ilmenite-type MgSnO3 (R-3), interstitial H, in the growth that favours it most by r2SCAN with HSE06 band edges (remark: further charges may be stable) → formation energy ΔE_f with the Fermi level at the center of the bandgap 0.26 eV
Sr2InTaO6 (P21/c), In on Sr's site, in the growth that favours it most by r2SCAN with HSE06 band edges → formation energy ΔE_f with the Fermi level at the center of the bandgap 1.01 eV
monoclinic Y(SeO₃)F (P2₁/m), Zr-for-Y substitution, in the growth that favours it most by r2SCAN with HSE06 band edges → formation energy ΔE_f with the Fermi level at the center of the bandgap 1.18 eV
Si-I, substitutional Mo, in the growth that favours it most by r2SCAN with HSE06 band edges (remark: further charges may be stable) → formation energy ΔE_f with the Fermi level at the center of the bandgap 4.23 eV
orthorhombic Sr₃CaO₄ (Cmmm), Sr vacancy defect, site 2a at 0 0 0, in the growth that favours it most by r2SCAN with HSE06 band edges (remark: further charges may be stable) → formation energy ΔE_f with the Fermi level at the center of the bandgap -0.07 eV
monoclinic Zn₂GeSiN₄ (P2₁), C-for-N substitution, site 2a at 0.44 0.87 0.39, in equilibrium with the phases into which the crystal would decompose by r2SCAN with HSE06 band edges → formation energy ΔE_f with the Fermi level at the center of the bandgap 2.43 eV
tetragonal ZnGa₂SiAs₄ (I4̄2m), C-for-As substitution, in the growth that favours it most by r2SCAN with HSE06 band edges → formation energy ΔE_f with the Fermi level at the center of the bandgap 1.93 eV
BaSO4 (Pnma), Cl on O's site, site 4c at 0.19 0.25 0.55, in the growth that favours it most by r2SCAN with HSE06 band edges → formation energy ΔE_f with the Fermi level at the center of the bandgap 1.81 eV
orthorhombic Cu₂CdSiTe₂S₂ (Fmm2), H at an interstitial site, in the growth that favours it most by r2SCAN with HSE06 band edges → formation energy ΔE_f with the Fermi level at the center of the bandgap 1.71 eV
cubic HgCd₃Se₄ (P4̄3m), native Se interstitial, in the growth that favours it most by r2SCAN+rVV10 with HSE06 band edges → formation energy ΔE_f with the Fermi level at the center of the bandgap 1.51 eV
NaCdAs (Pnma), O on As's site, in the growth that favours it most by r2SCAN with HSE06 band edges → formation energy ΔE_f with the Fermi level at the center of the bandgap 1.43 eV
WMoTe2Se2 (P-6m2), Nb on W's site, in the growth that favours it most by r2SCAN+rVV10 with HSE06 band edges → formation energy ΔE_f with the Fermi level at the center of the bandgap -0.54 eV